cation-ordered rock-salt trilithium niobate
functional: r2SCAN+rVV10
total spin moment: 0.00 μB per formula unit

Ti2NbSnN (Cmcm)
functional: r2SCAN meta-GGA
total spin moment: 0.00 μB per formula unit

Sc2VIr5B2 (P4/mbm)
functional: GGA-PBE
total spin moment: 0.83 μB per formula unit

MgPdPtCu (I4/mmm)
functional: r2SCAN meta-GGA
total spin moment: 0.00 μB per formula unit

brannerite-type thorium titanate
functional: r2SCAN meta-GGA
total spin moment: 0.00 μB per formula unit

Pd2ScF8 (C2/m)
functional: r2SCAN meta-GGA
total spin moment: 0.00 μB per formula unit

Mg2CdO3 (Cmc2_1)
functional: HSE06 hybrid DFT
total spin moment: 0.00 μB per formula unit

FrMnP (P4/nmm)
functional: SCAN0
total spin moment: 0.00 μB per formula unit

CrFe2GaN (C2/m)
functional: r2SCAN meta-GGA
total spin moment: 0.00 μB per formula unit

ZrBe2C2 (P-3m1)
functional: r2SCAN meta-GGA
total spin moment: 0.00 μB per formula unit

KMg2Zn2As3 (R-3m)
functional: r2SCAN+rVV10
total spin moment: 0.00 μB per formula unit

GdUH2I4 (P-6m2)
functional: r2SCAN+rVV10
total spin moment: 3.00 μB per formula unit

Rb3Fe2Se4 (Pnma)
functional: r2SCAN+rVV10
total spin moment: 0.00 μB per formula unit

VAu5BeSb3 (Pmma)
functional: r2SCAN+rVV10
total spin moment: 0.00 μB per formula unit

BaCuBiSb (I4/mmm)
functional: r2SCAN meta-GGA
total spin moment: 0.00 μB per formula unit

ThCr2Ge2 (I4/mmm)
functional: GGA-PBEsol
total spin moment: 0.00 μB per formula unit

Mg8Hg4Ti8O11 (P-3m1)
functional: r2SCAN meta-GGA
remark: the magnetic order is undecided
total spin moment: 1.53 μB per formula unit

Cd4FeOSe4 (I-4)
functional: r2SCAN meta-GGA
remark: another spin order may be lower
total spin moment: 4.01 μB per formula unit

BaNi4O8 (R-3m)
functional: HSE06 hybrid DFT
remark: other calculations of this phase find no net moment
total spin moment: 2.00 μB per formula unit

holmia (R-3c)
functional: optB86b-vdW
remark: 4f moments left out
total spin moment: 0.00 μB per formula unit

ScIrCoSn (F-43m)
functional: GGA-PBEsol
remark: other calculations of this phase find no net moment
total spin moment: 1.02 μB per formula unit

TiOs3O8 (P2)
functional: GGA-PBEsol
total spin moment: 0.00 μB per formula unit

SrBe2F6 (P2)
functional: HSE06 hybrid DFT
total spin moment: 0.00 μB per formula unit

LiMnF3 (P213)
functional: PW91
remark: not the ground state
total spin moment: 5.0 μB per formula unit

scandium orthoaluminate (R3m)
functional: HSEsol
total spin moment: 0.00 μB per formula unit

Cu2(PO4)F (C2/c)
functional: r2SCAN+U+rVV10
total spin moment: 0.00 μB per formula unit

Fe2Co2Al (R-3m)
functional: r2SCAN meta-GGA
total spin moment: 8.51 μB per formula unit

VMoN2 (P4/mmm)
functional: revTPSS
remark: another spin order may be lower
total spin moment: 0.60 μB per formula unit

Ni2AgAu (P2/m)
functional: HSE06 hybrid DFT
remark: doubtful: the cell isn't fully relaxed; another spin order may be lower
total spin moment: 2.01 μB per formula unit

GdBiO4 (I41/a)
functional: r2SCAN+rVV10
total spin moment: 0.00 μB per formula unit

Cu4CoO3 (Ima2)
functional: r2SCAN meta-GGA
remark: another spin order may be lower
total spin moment: 3.00 μB per formula unit

Mg4CdS5 (R3m)
functional: HSE06 hybrid DFT
total spin moment: 0.00 μB per formula unit